Simulation summary

Within r2SCAN+rVV10, C12H21BrO3 (space group P-1) is found to have a cell volume (74 atoms) of 622.3 Å³ and a volume per atom of 8.410 Å³.

Within PET-OMat-S (machine-learned potential), CoLaSi3 (space group I4mm) is found to have a cell volume of 168.7 Å³, a number of formula units Z of 2 and a volume per atom of 16.87 Å³.

Within r2SCAN+rVV10, C20H14Br4N6O6 (space group P-1) is found to have a cell volume of 563.5 Å³, a number of formula units Z of 1 and a volume per atom of 11.27 Å³.

Within PBEsol, Sn2Au2Nd (space group I4/mmm) is found to have a cell volume of 238.0 Å³ and a number of formula units Z of 2.

Within r2SCAN, Cu5Ac (space group Cmcm) is found to have a cell volume of 397.7 Å³ and a number of formula units Z of 4.

Within rVV10, SOCl2 (space group P21/m) is found to have a cell volume of 187.4 Å³, a number of atoms in the cell of 8 and a volume per atom of 23.42 Å³.

Within rev-vdW-DF2, GeSbTe (space group C2/m) is found to have a cell volume of 365.9 Å³, a number of atoms in the cell of 12 and a volume per atom of 30.49 Å³.

bixbyite Ti2O3 was studied in r2SCAN+U, where its cell volume equals 884.8 Å³ and its number of formula units Z equals 16.

CuCo2Ta (space group P4/mmm) was studied in SCAN, where its cell volume equals 47.43 Å³ and its number of atoms in the cell equals 4.

Within r2SCAN, Rb2HfW3O12 (space group R-3m) is found to have a cell volume (hexagonal axes, 54 atoms) of 841.3 Å³.

Within PBEsol, Al2Pd2Sr (space group I4/mmm) is found to have a cell volume (Z = 2) of 197.1 Å³ and a volume per atom of 19.71 Å³.

Li2Mg2P3O9N (space group P213) was studied in r2SCAN, where its cell volume equals 755.5 Å³, its number of atoms in the cell equals 68 and its volume per atom equals 11.11 Å³.